Calculated properties

When GaNZn3 in Pm-3m is calculated with PET-OMAD-S (machine-learned potential), the unit cell volume (Z = 1) is 70.11 Å³.
When Mg2ZnZr2 in I4/mmm is calculated with DFT-PBEsol, the unit cell volume is 200.7 Å³, the number of formula units Z is 2 and the volume per atom is 20.07 Å³.
When MgO3Pb2 in P4mm is calculated with DFT (LDA), the unit cell volume (Z = 2) is 205.7 Å³.
We ran DFT-PBE on Ge6Ir7Sc4 in Im-3m and found that its volume of the conventional unit cell (34 atoms) is 551.1 Å³.
We ran HSEsol on CsKNaSb in P-3m1 and found that its cell volume (Z = 2) is 321.8 Å³.
When GeMg2S4 in Fd-3m is calculated with optB88-vdW, the unit-cell volume (Z = 8) is 1140 Å³.
We ran DFT-r2SCAN on B3SbAs2 in Imm2 and found that its volume of the unit cell (12 atoms) is 181.3 Å³.
When La3O10Pd4Y in Pm is calculated with DFT-r2SCAN, the unit cell volume is 246.0 Å³ and the number of formula units Z is 1.
When Ag2Cl4Zn in I-42m is calculated with r²SCAN+rVV10, the unit cell volume is 363.7 Å³ and the number of atoms in the cell is 14.
We ran PET-OMat-S (machine-learned potential) on ordered Ag2SnSTe1.5Se0.5 in P1 and found that its unit cell volume (12 atoms) is 360.3 Å³.
We ran DFT-HSE06 on Br3Zn in C2 and found that its volume of the unit cell is 582.5 Å³ and its number of formula units Z is 4.
When HfO5W in Pmn2_1 is calculated with MACE-MPA-0 (machine-learned potential), the cell volume V (14 atoms) is 206.3 Å³.
When MoNaO3 in Im-3 is calculated with DFT-r2SCAN, the cell volume is 453.6 Å³ and the number of formula units Z is 8.
When As5Ba3LaW in P-1 is calculated with DFT-r2SCAN, the volume of the conventional unit cell is 657.8 Å³ and the number of formula units Z is 2.
When germanium monosulfide in P3m1 is calculated with DFT (LDA), the unit-cell volume (Z = 1) is 42.34 Å³ and the volume per atom is 21.17 Å³.
We ran DFT-PBEsol on MnS4Sc3 in Pm-3m and found that its cell volume is 134.9 Å³, its number of formula units Z is 1 and its volume per atom is 16.87 Å³.